Calculated properties

[MACE-MPA-0 (machine-learned potential)] CoFeMn [No. 107]: volume of the unit cell = 67.12 Å³, number of atoms in the cell = 6
[MS-B86bl] VOs [Pm-3m]: volume of the unit cell = 26.94 Å³, number of atoms in the cell = 2
[DFT (PBEsol)] GaHgZnKSe4 [No. 82]: volume of the unit cell (16 atoms) = 445.4 Å³
[DFT (PBEsol)] Zn3Ca2Si [No. 166]: volume of the unit cell (hexagonal axes) = 333.9 Å³, number of formula units Z = 3
[hybrid DFT (HSE06)] SnCa6SiNF [No. 216]: volume of the unit cell = 908.2 Å³, number of formula units Z = 4, volume per atom = 22.71 Å³
[optB86b-vdW] stannite SnZnCu2Se4: volume of the unit cell = 374.4 Å³, number of atoms in the cell = 16
[hybrid DFT (HSE06)] Fe4NbZr3P4 [No. 6]: volume of the unit cell (12 atoms) = 159.3 Å³, volume per atom = 13.27 Å³
[DFT (r2SCAN)] PbZr4C3 [No. 166]: volume of the unit cell (hexagonal axes, Z = 3) = 381.4 Å³